compound & space group & case & theory & remark & result & experiment \\
\hline
gallium nitride (GaN) & R3m, #160 & biaxial ε_∥ = +0.8%, (0001) plane & r²SCAN & - & lowest zone-center optical phonon frequency (negative if imaginary) 90.71 cm-1; ⟨ε_∞⟩ 5.537; static refractive index n(0) averaged over directions 2.353; birefringence (n_e − n_o) -0.002 & unstrained GaN (hexagonal, P63mc): refractive index = 2.4; unstrained GaN (wurtzite, P63mc): electronic permittivity = 5.35 (high-frequency) \\
ScTiMn4 & F-43m, #216 & biaxial ε_∥ = -1%, (111) plane & PET-OMat-S (machine-learned potential) & - & lowest zone-center optical phonon frequency (negative if imaginary) 167.8 cm-1 & - \\
ordered TiNb0.5Ta1.5N3 & R3, #146 & - & PET-OMat-S (machine-learned potential) & - & lowest zone-center optical phonon frequency (negative if imaginary) 123.4 cm-1 & - \\
FeS & P63/mmc & - & MACE-MPA-0 (machine-learned potential) & - & lowest zone-center optical phonon frequency (negative if imaginary) -30.03 cm-1 & - \\
Mg4SeTe3 & Pm & - & r²SCAN & - & lowest zone-center optical phonon frequency (negative if imaginary) 43.12 cm-1 & - \\
Cu3Au-type MnNi3 & - & -1% uniaxial strain parallel to [110] & MEAM (force field) & - & lowest zone-center optical phonon frequency (negative if imaginary) 212.0 cm-1 & - \\
In2AsBi & I-42d, #122 & - & r²SCAN & - & lowest zone-center optical phonon frequency (negative if imaginary) 33.35 cm-1 & - \\
ordered MoS0.5SeTe0.5 & P3m1, #156 & at the lattice parameters of Hf2SSe2Te & r²SCAN+rVV10 & - & lowest zone-center optical phonon frequency (negative if imaginary) 13.03 cm-1 & - \\
FeCo4Ni & P3m1, #156 & - & EAM (force field) & - & lowest zone-center optical phonon frequency (negative if imaginary) 63.27 cm-1 & - \\
Sr3SSe2 & P-3m1 & - & PET-MAD-S 1.6 (machine-learned potential) & - & lowest zone-center optical phonon frequency (negative if imaginary) 78.75 cm-1 & - \\
Ta3Li2 & I4/mmm, #139 & at the lattice parameters of Ta3Cu2 & GGA-PBEsol & - & lowest zone-center optical phonon frequency (negative if imaginary) 93.24 cm-1 & - \\
ordered InAs0.8Sb0.2 & Imm2, #44 & - & GGA-PBEsol & - & lowest zone-center optical phonon frequency (negative if imaginary) 37.34 cm-1 & - \\
GaAlB2P4 & Amm2 & -3% biaxial strain in the (001) plane & PET-MAD-S 1.6 (machine-learned potential) & - & lowest zone-center optical phonon frequency (negative if imaginary) 116.3 cm-1 & - \\
zinc metavanadate (ZnV2O6) & Amm2, #38 & - & r²SCAN & - & lowest zone-center optical phonon frequency (negative if imaginary) 47.07 cm-1; ⟨ε_∞⟩ 3.796; static refractive index n(0) averaged over directions 1.948 & - \\
PbZn3SSe3 & Pmm2, #25 & - & r²SCAN & - & lowest zone-center optical phonon frequency (negative if imaginary) 22.87 cm-1; ⟨ε_∞⟩ 6.968; static refractive index n(0) averaged over directions 2.640 & - \\
kesterite-type CZTSe & - & - & GGA-PBEsol & - & lowest zone-center optical phonon frequency (negative if imaginary) 58.90 cm-1 & - \\
Sc3SeTe2 & Immm, #71 & - & LDA & - & lowest zone-center optical phonon frequency (negative if imaginary) 55.20 cm-1 & - \\
AgCr4NiTe8 & F-43m, #216 & - & r²SCAN & doubtful: the run may have ended in a false, metastable or unconverged electronic or spin state & lowest zone-center optical phonon frequency (negative if imaginary) -165.7 cm-1 & - \\
Be2CdZn2S5 & R3m & - & HSE & - & lowest zone-center optical phonon frequency (negative if imaginary) 44.25 cm-1 & - \\
YAuSn & P63mc & - & r²SCAN & - & lowest zone-center optical phonon frequency (negative if imaginary) 63.09 cm-1 & - \\
Al4Ge & I4/m, #87 & - & r²SCAN & - & lowest zone-center optical phonon frequency (negative if imaginary) 122.4 cm-1 & - \\
Zr8Fe3Ge & P422, #89 & - & GGA-PBEsol & - & lowest zone-center optical phonon frequency (negative if imaginary) 62.18 cm-1 & - \\
Ta2GaC & R3m & - & MACE-MPA-0 (machine-learned potential) & - & lowest zone-center optical phonon frequency (negative if imaginary) 87.33 cm-1 & - \\
Cd2SnS2Se & P3m1, #156 & - & r²SCAN & - & lowest zone-center optical phonon frequency (negative if imaginary) 57.30 cm-1 & - \\
Al3PAsSb & Cm, #8 & strained +2.25% in shear between [010] and [001] & HSE & - & lowest zone-center optical phonon frequency (negative if imaginary) 54.60 cm-1 & - \\
Al2AsSb & I-42d & -1.2% biaxial strain in the (001) plane & r²SCAN & - & lowest zone-center optical phonon frequency (negative if imaginary) 83.03 cm-1; orientation-averaged phonon thermal conductivity at room temperature 43.04 W/(m·K); 300 K lattice thermal conductivity (LTC) transverse to the c axis 43.21 W/(m·K); lattice contribution to the c-axis thermal conductivity at room temperature 42.69 W/(m·K); κ_l,avg (300 K, no isotope scattering) 43.99 W/(m·K) & - \\
ordered Sr0.5Ca1.5Ag3In & R3m, #160 & - & PET-MAD-S 1.6 (machine-learned potential) & - & lowest zone-center optical phonon frequency (negative if imaginary) 48.79 cm-1 & - \\
ordered In0.25Ga0.75P0.75Sb0.25 & P3m1, #156 & +1.6% biaxial strain in (11-20), no Poisson relaxation & GGA-PBEsol & - & lowest zone-center optical phonon frequency (negative if imaginary) 42.85 cm-1 & - \\
KCuH2 & C2/m, #12 & - & vdW-DF-cx & - & lowest zone-center optical phonon frequency (negative if imaginary) 69.33 cm-1 & - \\
Sr2CAs2ClBr & Cm & - & GGA-PBEsol & - & lowest zone-center optical phonon frequency (negative if imaginary) 31.99 cm-1 & - \\
TaNi & P4/nmm, #129 & biaxial ε_∥ = -0.75%, (001) plane & EAM (force field) & - & lowest zone-center optical phonon frequency (negative if imaginary) 108.6 cm-1 & - \\
lithium orthoniobate (Li3NbO4) & I4/mmm, #139 & P = 6 GPa & r²SCAN & - & lowest zone-center optical phonon frequency (negative if imaginary) -50.92 cm-1; ⟨ε_∞⟩ 4.573; static refractive index n(0) averaged over directions 2.139 & - \\